calcium copper zinc phosphide (Ca₃Cu₂Zn₂P₄) (space group P-3m1) | PET-MAD-S 1.6 (machine-learned potential) | volume of the conventional unit cell 205.0 Å³ | number of atoms in the cell 11
trirutile cobalt(II) tantalate | r2SCAN+U | cell volume 206.6 Å³ | number of atoms in the cell 18 | volume per atom 11.48 Å³
Y₂TeSe (space group R3m) | DFT (r2SCAN) | cell volume (hexagonal axes) 323.5 Å³ | number of formula units Z 3
cesium rubidium vanadium nitride (CsRbV₂N₄) (space group F-43m) | AM05 | volume of the unit cell (32 atoms) 570.2 Å³
alpha-germanium(II) telluride | optB88-vdW | volume of the conventional unit cell (hexagonal axes) 171.4 Å³ | number of atoms in the cell 6
SiSe₂ (silicon(IV) selenide) (space group Ibam) | DFT (LDA) (remark: doubtful: it relaxed to a cell whose proportions differ from the given one's by over 8%) | unit cell volume (12 atoms) 315.9 Å³
strontium tin sulfide (Sr₂SnS₄) (space group P2₁/m) | r2SCAN+rVV10 | volume of the conventional unit cell 372.7 Å³ | number of atoms in the cell 14
CsMnBr₃ (caesium manganese bromide) (space group P6₃/mmc) | DFT-PBEsol (remark: not the ground state) | unit-cell volume 315.2 Å³ | number of atoms in the cell 10 | volume per atom 31.52 Å³
Fe4Ni2CdGa (space group P-4m2) | DFT (r2SCAN) | unit cell volume (Z = 1) 100.8 Å³
barium tin tungsten oxide (BaSnWO₆) (space group P312) | MS1 | volume of the conventional unit cell 144.0 Å³ | number of formula units Z 1 | volume per atom 16.00 Å³
intermetallic Ta₂AuZn (space group Cmm2) | TM | unit cell volume (Z = 2) 132.4 Å³
NiAs-type SnCu (space group P63/mmc) | DFT (LDA) | volume of the conventional unit cell (Z = 2) 71.66 Å³ | volume per atom 17.92 Å³
SnCSi₆ (space group Pm) | DFT (r2SCAN) | unit cell volume (8 atoms) 151.5 Å³ | volume per atom 18.94 Å³
Cs₃Bi₃SeS₅ (space group Cm) | DFT-PBEsol | unit cell volume 724.9 Å³ | number of atoms in the cell 24
Ni7O8 (space group Cmmm) | r2SCAN+U | cell volume V 286.5 Å³ | number of atoms in the cell 30 | volume per atom 9.550 Å³
copper molybdenum oxide (Cu₂MoO₄) (space group I4₁/amd) | r2SCAN+U | unit cell volume (28 atoms) 411.6 Å³ | volume per atom 14.70 Å³
niobium manganese zinc silicide (Nb₃Mn₃ZnSi₂) (space group Pnma) | DFT (r2SCAN) | cell volume V 535.0 Å³ | number of formula units Z 4
indium aluminum gallium antimonide (In₃AlGa₂Sb₆) (space group P31m) | DFT-PBEsol | unit cell volume 379.5 Å³ | number of atoms in the cell 12
rock-salt strontium monoxide | DFT (r2SCAN) | cell volume (8 atoms) 138.2 Å³ | volume per atom 17.27 Å³
AsS2 (space group R-3m) | HSE06+D3(BJ) | unit cell volume (hexagonal axes, Z = 6) 344.4 Å³
AuSbO₂ (space group P6₃/mmc) | MACE-MPA-0 (machine-learned potential) | cell volume (Z = 2) 141.5 Å³
Bi₃GaS₃Te₂Se (space group Pm) | r2SCAN+rVV10 | conventional cell volume (Z = 1) 287.3 Å³
CsCl-type TiZn | DFT (r2SCAN) | unit-cell volume (2 atoms) 30.42 Å³
intermetallic LiCaPb (space group P-6m2) | DFT-PBE | conventional cell volume (Z = 3) 236.2 Å³